Calculated properties

compound  space group  experimental value  theory  result
monoclinic Cl5Fr6I  C2/m  -  r2SCAN+rVV10  energy above hull 60 meV/atom; density 4.89 g/cm³; formation energy with spin-orbit coupling -2.118 eV/atom
tetragonal Ba2CuO6Tl2  -  density = 8.06 g/cm³  r2SCAN+U  energy above hull 1 meV/atom; density 7.91 g/cm³; formation energy with spin-orbit coupling -1.656 eV/atom
monoclinic F8K3Li2Zn  C2/m  -  DFT-r2SCAN  energy above hull 43 meV/atom; cohesive energy 3.76 eV/atom; density 2.89 g/cm³
tetragonal Ba2Cl2Cu3O4  I4/mmm  -  r2SCAN+U  energy above hull 0.0 meV/atom; density 4.68 g/cm³
monoclinic KMo2S4  P2  -  DFT-r2SCAN  energy above hull 0.0 meV/atom; cohesive energy 4.49 eV/atom; density 3.93 g/cm³
tetragonal Ba4OP2  I4mm  -  r2SCAN+rVV10  energy above hull 9 meV/atom; cohesive energy 4.41 eV/atom; density 4.76 g/cm³
C34H31NO2  P1  -  r2SCAN+rVV10  energy above hull 160 meV/atom; cohesive energy 5.14 eV/atom; density 1.35 g/cm³
Rb2Cu(O2)Cl4  I4/mmm  -  r2SCAN+rVV10  energy above hull 24 meV/atom; cohesive energy 3.17 eV/atom; density 2.94 g/cm³